Calculated properties

BaVO3Cl (Pnma)
functional: r2SCAN meta-GGA
frequency of the highest polar LO mode: 1013 cm-1

Bi7O5F11 (C2)
functional: r2SCAN meta-GGA
frequency of the highest polar LO mode: 617 cm-1

Nb2PS10Tl (Pc)
functional: r2SCAN and r2SCAN+rVV10
frequency of the highest polar LO mode: 627 cm-1

IrO12Sr4Ti3 (P4/m)
functional: r2SCAN+U and HSE06
frequency of the highest polar LO mode: 791 cm-1

orthorhombic zinc tin nitride (Pna21)
functional: r2SCAN meta-GGA
frequency of the highest polar LO mode: 694 cm-1

Mo2O12P3Sr (P-1)
functional: r2SCAN+U and HSE06
frequency of the highest polar LO mode: 1245 cm-1

Bi2CaMg2 (P-3m1)
functional: r2SCAN and r2SCAN+rVV10
frequency of the highest polar LO mode: 248 cm-1

LaGaSe2 (Pm)
functional: r2SCAN and r2SCAN+rVV10
frequency of the highest polar LO mode: 239 cm-1

FePO4 (iron(III) phosphate) (Pbca)
functional: r2SCAN+U and HSE06
frequency of the highest polar LO mode: 1185 cm-1

NaSrAs (P-62m)
functional: r2SCAN and r2SCAN+rVV10
frequency of the highest polar LO mode: 221 cm-1

CsMnF4·2H2O (C2/c)
functional: r2SCAN+U and HSE06
frequency of the highest polar LO mode: 3512 cm-1